ZrTi2Cu [No. 123] | r²SCAN | absolute value of eQV_zz/h at the titanium nucleus 6.90 MHz | highest zero-field quadrupole resonance frequency of the Ti nuclei 1.48 MHz | zz component of the Cu electric-field-gradient tensor in its principal axis system -3.08 ×10²¹ V/m² | EFG asymmetry (Cu) 0.00 | absolute value of eQV_zz/h at the copper nucleus 16.4 MHz | highest zero-field quadrupole resonance frequency of the Cu nuclei 8.20 MHz